Calculated properties

r²SCAN predicts that Co$_{3}$Ga (space group #59) has an absorption cross section per unit volume of a small sphere in water from 400 to 700 nm of 17 μm²/μm³ and an absorption cross section per unit volume of a small sphere in water from 700 to 1350 nm of 3.6 μm²/μm³.
r²SCAN gives Sr2RhPt (space group Amm2) an absorption cross section per unit volume of a small sphere in water from 400 to 700 nm of 15 μm²/μm³ and an absorption cross section per unit volume of a small sphere in water from 700 to 1350 nm of 7.6 μm²/μm³.
r²SCAN predicts that ScPd$_{5}$Ge (space group #123) has an absorption cross section per unit volume of a small sphere in water from 400 to 700 nm of 12 μm²/μm³ and an absorption cross section per unit volume of a small sphere in water from 700 to 1350 nm of 3.1 μm²/μm³.
r²SCAN predicts that LiNb$_{2}$O$_{5}$ (space group #63) has an absorption cross section per unit volume of a small sphere in water from 400 to 700 nm of 4.6 μm²/μm³ and an absorption cross section per unit volume of a small sphere in water from 700 to 1350 nm of 25 μm²/μm³.
r²SCAN gives ScPd$_{8}$Al$_{2}$ (space group #71) an absorption cross section per unit volume of a small sphere in water from 400 to 700 nm of 15 μm²/μm³ and an absorption cross section per unit volume of a small sphere in water from 700 to 1350 nm of 5.0 μm²/μm³.
r²SCAN gives HfZrAs (space group #62) an absorption cross section per unit volume of a small sphere in water from 400 to 700 nm of 14 μm²/μm³ and an absorption cross section per unit volume of a small sphere in water from 700 to 1350 nm of 4.9 μm²/μm³.
r²SCAN predicts that La3Ni7Cu2 (space group R-3m) has an absorption cross section per unit volume of a small sphere in water from 400 to 700 nm of 14 μm²/μm³ and an absorption cross section per unit volume of a small sphere in water from 700 to 1350 nm of 3.9 μm²/μm³.
r²SCAN predicts that Cu$_{2}$ZnMnS$_{4}$ (space group #121) has an absorption cross section per unit volume of a small sphere in water from 400 to 700 nm of 6.5 μm²/μm³ and an absorption cross section per unit volume of a small sphere in water from 700 to 1350 nm of 30 μm²/μm³.
r²SCAN gives La$_{2}$In$_{2}$Ga (space group #12) an absorption cross section per unit volume of a small sphere in water from 400 to 700 nm of 17 μm²/μm³ and an absorption cross section per unit volume of a small sphere in water from 700 to 1350 nm of 5.9 μm²/μm³.
r²SCAN predicts that Ba2Zn3In4Sn (space group P-4m2) has an absorption cross section per unit volume of a small sphere in water from 400 to 700 nm of 13 μm²/μm³ and an absorption cross section per unit volume of a small sphere in water from 700 to 1350 nm of 5.9 μm²/μm³.
r²SCAN gives CaPd$_{2}$As$_{2}$ (space group #123) an absorption cross section per unit volume of a small sphere in water from 400 to 700 nm of 23 μm²/μm³ and an absorption cross section per unit volume of a small sphere in water from 700 to 1350 nm of 9.7 μm²/μm³.
r²SCAN gives Y2Ir4AlSn3 (space group P-4m2) an absorption cross section per unit volume of a small sphere in water from 400 to 700 nm of 18 μm²/μm³ and an absorption cross section per unit volume of a small sphere in water from 700 to 1350 nm of 6.5 μm²/μm³.
r²SCAN gives Ni$_{6}$AlGe (space group #123) an absorption cross section per unit volume of a small sphere in water from 400 to 700 nm of 21 μm²/μm³ and an absorption cross section per unit volume of a small sphere in water from 700 to 1350 nm of 4.1 μm²/μm³.
r²SCAN gives Au2SbTe (space group R3m) an absorption cross section per unit volume of a small sphere in water from 400 to 700 nm of 10 μm²/μm³ and an absorption cross section per unit volume of a small sphere in water from 700 to 1350 nm of 2.5 μm²/μm³.
r²SCAN predicts that DyIrIn (space group #189) has an absorption cross section per unit volume of a small sphere in water from 400 to 700 nm of 15 μm²/μm³ and an absorption cross section per unit volume of a small sphere in water from 700 to 1350 nm of 5.5 μm²/μm³.
r²SCAN predicts that Ti$_{3}$Ni$_{4}$Ge$_{2}$Si$_{2}$ (space group #71) has an absorption cross section per unit volume of a small sphere in water from 400 to 700 nm of 13 μm²/μm³ and an absorption cross section per unit volume of a small sphere in water from 700 to 1350 nm of 4.2 μm²/μm³.
r²SCAN predicts that TiCu2Au (space group F-43m) has an absorption cross section per unit volume of a small sphere in water from 400 to 700 nm of 15 μm²/μm³ and an absorption cross section per unit volume of a small sphere in water from 700 to 1350 nm of 6.2 μm²/μm³.
r²SCAN gives VNi$_{4}$Pd$_{3}$ (space group #139) an absorption cross section per unit volume of a small sphere in water from 400 to 700 nm of 11 μm²/μm³ and an absorption cross section per unit volume of a small sphere in water from 700 to 1350 nm of 2.5 μm²/μm³.
r²SCAN gives Sr$_{2}$PtZn$_{2}$ (space group #12) an absorption cross section per unit volume of a small sphere in water from 400 to 700 nm of 27 μm²/μm³ and an absorption cross section per unit volume of a small sphere in water from 700 to 1350 nm of 7.3 μm²/μm³.
r²SCAN predicts that HfRh$_{4}$Zn$_{2}$In (space group #123) has an absorption cross section per unit volume of a small sphere in water from 400 to 700 nm of 13 μm²/μm³ and an absorption cross section per unit volume of a small sphere in water from 700 to 1350 nm of 4.8 μm²/μm³.
r²SCAN predicts that Ta$_{3}$WMn$_{2}$ (space group #123) has an absorption cross section per unit volume of a small sphere in water from 400 to 700 nm of 9.0 μm²/μm³ and an absorption cross section per unit volume of a small sphere in water from 700 to 1350 nm of 3.8 μm²/μm³.
r²SCAN gives Ca$_{2}$Ga$_{3}$Sn (space group #8) an absorption cross section per unit volume of a small sphere in water from 400 to 700 nm of 11 μm²/μm³ and an absorption cross section per unit volume of a small sphere in water from 700 to 1350 nm of 5.2 μm²/μm³.
r²SCAN gives Y$_{3}$Sc$_{3}$CuTe$_{2}$ (space group #189) an absorption cross section per unit volume of a small sphere in water from 400 to 700 nm of 19 μm²/μm³ and an absorption cross section per unit volume of a small sphere in water from 700 to 1350 nm of 6.8 μm²/μm³.
r²SCAN gives V6GaAl (space group Pm-3) an absorption cross section per unit volume of a small sphere in water from 400 to 700 nm of 11 μm²/μm³ and an absorption cross section per unit volume of a small sphere in water from 700 to 1350 nm of 4.2 μm²/μm³.
r²SCAN predicts that CaHgPb (space group #194) has an absorption cross section per unit volume of a small sphere in water from 400 to 700 nm of 21 μm²/μm³ and an absorption cross section per unit volume of a small sphere in water from 700 to 1350 nm of 3.2 μm²/μm³.
r²SCAN gives MoPt$_{2}$Ag (space group #123) an absorption cross section per unit volume of a small sphere in water from 400 to 700 nm of 12 μm²/μm³ and an absorption cross section per unit volume of a small sphere in water from 700 to 1350 nm of 3.5 μm²/μm³.
r²SCAN predicts that CrRuRhSi (space group #216) has an absorption cross section per unit volume of a small sphere in water from 400 to 700 nm of 9.4 μm²/μm³ and an absorption cross section per unit volume of a small sphere in water from 700 to 1350 nm of 2.6 μm²/μm³.
r²SCAN gives Ca$_{3}$Au$_{3}$Si (space group #12) an absorption cross section per unit volume of a small sphere in water from 400 to 700 nm of 28 μm²/μm³ and an absorption cross section per unit volume of a small sphere in water from 700 to 1350 nm of 6.7 μm²/μm³.
r²SCAN predicts that Ca$_{3}$Pd$_{4}$Al$_{4}$ (space group #217) has an absorption cross section per unit volume of a small sphere in water from 400 to 700 nm of 27 μm²/μm³ and an absorption cross section per unit volume of a small sphere in water from 700 to 1350 nm of 6.0 μm²/μm³.
r²SCAN predicts that La$_{2}$Pd$_{2}$Ga (space group #71) has an absorption cross section per unit volume of a small sphere in water from 400 to 700 nm of 20 μm²/μm³ and an absorption cross section per unit volume of a small sphere in water from 700 to 1350 nm of 5.2 μm²/μm³.
r2SCAN+rVV10 predicts that La$_{5}$Te$_{5}$S (space group #12) has an absorption cross section per unit volume of a small sphere in water from 400 to 700 nm of 8.4 μm²/μm³ and an absorption cross section per unit volume of a small sphere in water from 700 to 1350 nm of 17 μm²/μm³.
r²SCAN predicts that YNb2Co2 (space group I4/mmm) has an absorption cross section per unit volume of a small sphere in water from 400 to 700 nm of 9.3 μm²/μm³ and an absorption cross section per unit volume of a small sphere in water from 700 to 1350 nm of 5.2 μm²/μm³.